Calculated properties

CCl14Zr6 in Cmce was studied in r²SCAN, where its CBM effective mass equals 7.90 mₑ.

Within HISS+SOC, chalcopyrite CuBSe2 in I-42d (-4.5% biaxial strain in the (100) plane, other dimensions held) (remark: without LO-TO splitting) is found to have a top zone-centre optical mode of 704 cm⁻¹.

Within r²SCAN, the t-LaO4V(100) surface is found to have a surface ionisation potential from a semi-local functional of 7.60 eV and a surface electron affinity (semilocal DFT) of 4.15 eV.

AlFe2Pd8 in C2/m was studied in r²SCAN, where its net magnetic moment μ equals 0.75 Bohr magnetons per atom.

Ba2S5SnZn in Cmc2_1 (temperature: 600 K) was studied in r2SCAN+rVV10, where its third-order anharmonic force in classically sampled thermal configurations as a percent of the harmonic force equals 29, its % of heat-carrying phonon scattering from 4ph processes equals 13 and its Wigner coherence term as a percentage of total κL equals 26.

Within r2SCAN+rVV10, Br6CaSn2 in C2/m is found to have a CBM effective mass of 0.59 mₑ.

Within r2SCAN with HSE06 band edges, MoTa on amorphous HfSiO4 (remark: a learned potential made the glass; doubtful) is found to have an EF − Ev at the interface of 4.544 eV.

Se_S in CuPt2S4 in P2/m (Wyckoff 2n, x = 0.24, y = 0.5, z = 0.78, optimum growth conditions for this defect to form) was studied in r2SCAN with HSE06 band edges, where its midgap formation energy equals 0.02 eV.

orthorhombic MnP in Pnma was studied in r²SCAN, where its n(Mn 3d) per atom summed over filled states equals 5.9, its band center ε_3d − EF of occupied Mn states equals -2.57 eV, its n(P 3p) per atom summed over filled states equals 3.6 and its band center ε_3p − EF of occupied P states equals -4.76 eV.

Within r²SCAN, AlB4Ta in Immm is found to have a n(Ta 5d) per atom summed over filled states of 4.0, a band center ε_5d − EF of occupied Ta states of -4.39 eV, a n(Al 3p) per atom summed over filled states of 1.4, a band center ε_3p − EF of occupied Al states of -8.49 eV, a n(B 2p) per atom summed over filled states of 2.7 and a band center ε_2p − EF of occupied B states of -6.13 eV.

ε-Lu2S3 was studied in r²SCAN, where its shear modulus G equals 34.7 GPa, its tensile modulus equals 91.1 GPa, its transverse contraction ratio equals 0.31, its ρ_calc equals 6.26 g/cm^3, its bulk modulus (K) equals 81.8 GPa and its universal elastic anisotropy (AU) equals 0.15. In the lab, it shows a density of 6.26 g/cm³ (rhombohedral, 298 K).

HfIrSn in P-62m was studied in r²SCAN, where its shear modulus G equals 71.5 GPa, its tensile modulus equals 189 GPa, its transverse contraction ratio equals 0.32, its ρ_calc equals 14.3 g/cm^3, its bulk modulus (K) equals 178 GPa and its universal elastic anisotropy (AU) equals 0.16.